[DFT-r2SCAN] Zr4Zn2C (space group Fd-3m): logarithmic derivative of the magnetic moment with respect to volume = 0.40, bulk modulus (K) = 130 GPa
[DFT-r2SCAN] Mn2Pd6Cu (space group P42/mnm): logarithmic derivative of the magnetic moment with respect to volume = 0.27, bulk modulus (K) = 160 GPa